Computed values

According to PBEsol+D3, HgZnCd2S4 (Amm2) (remark: doubtful: it includes the strain energy of another functional's geometry) has a ΔH_mix relative to HgZn3S4 (Amm2) and HgCd3S4 (Amm2) of 12.23 meV atom⁻¹.